Mo₆Co₇ intermetallic (space group No. 166) (external pressure of 3 GPa) was studied in PBEsol+DMFT, where its electronic specific heat coefficient equals 54.90 mJ/(mol K²).

Within PBEsol+DMFT, Co₃NiGa₂ intermetallic (space group No. 164) is found to have an electronic specific heat coefficient of 48.126 mJ/(mol K²).

Li₂Si (lithium silicide) (space group No. 166) was studied in r²SCAN, where its convex hull distance ΔE_hull equals 37 meV/atom, its E_coh equals 2.84 eV atom⁻¹, its density of states at the Fermi level equals 0.17 per eV per atom, its unenhanced Sommerfeld coefficient γ equals 1.20 mJ/(mol K²) and its crystallographic density Dx equals 1.38 g cm⁻³. In experiments on Li2Si (C2/m), the density is 1.364 g/cm³.

Within r²SCAN, SrIrPtGe₂ (strontium iridium platinum germanide) (space group No. 129) is found to have a convex hull distance ΔE_hull of 0.0 meV/atom, an E_coh of 5.26 eV atom⁻¹, a density of states at the Fermi level of 0.37 per eV per atom, an unenhanced Sommerfeld coefficient γ of 4.40 mJ/(mol K²), a crystallographic density Dx of 10.76 g cm⁻³ and a ΔHf (incl. SOC) of -0.770 eV atom⁻¹.

Ag₅SF₂ (space group No. 8) was studied in r²SCAN, where its convex hull distance ΔE_hull equals 62 meV/atom, its E_coh equals 2.99 eV atom⁻¹, its density of states at the Fermi level equals 0.14 per eV per atom, its unenhanced Sommerfeld coefficient γ equals 2.72 mJ/(mol K²) and its crystallographic density Dx equals 7.71 g cm⁻³.

Within PBEsol+DMFT, ReTi₂SSe₅ (space group No. 8) is found to have an electronic specific heat coefficient of 21.492 mJ/(mol K²).

Within r²SCAN, Ca₃F₇ (calcium fluoride) (space group No. 12) is found to have a S_vib(100 K) of 62 J/(mol K), a S_vib(200 K) of 168 J/(mol K), a S_vib(298 K) of 251 J/(mol K), a S_vib(600 K) of 414 J/(mol K) and a S_vib(1000 K) of 539 J/(mol K).

YZr₂N₃ (yttrium zirconium nitride) (space group No. 139) was studied in r²SCAN, where its convex hull distance ΔE_hull equals 46 meV/atom, its E_coh equals 6.90 eV atom⁻¹, its density of states at the Fermi level equals 0.25 per eV per atom, its unenhanced Sommerfeld coefficient γ equals 3.54 mJ/(mol K²) and its crystallographic density Dx equals 6.77 g cm⁻³.

Co2HfSi2 (space group I4/mmm) (+2% uniaxial strain along [110]) was studied in PBEsol+DMFT, where its electronic specific heat coefficient equals 9.265 mJ/(mol K²).

Ru₂Rh₂Co₅Pt intermetallic (space group No. 12) was studied in PBEsol+DMFT, where its electronic specific heat coefficient equals 80.85 mJ/(mol K²).

Ti3RhCo4Ir4 (space group P2/m) was studied in PBEsol+DMFT, where its electronic specific heat coefficient equals 48.79 mJ/(mol K²).

FeNi intermetallic (space group No. 51) was studied in r²SCAN, where its convex hull distance ΔE_hull equals 40 meV/atom, its E_coh equals 4.72 eV atom⁻¹, its density of states at the Fermi level equals 0.51 per eV per atom, its unenhanced Sommerfeld coefficient γ equals 2.42 mJ/(mol K²) and its crystallographic density Dx equals 8.45 g cm⁻³. In experiments on FeNi (tetrataenite, P4/mmm), the density is 8.28 g/cm³.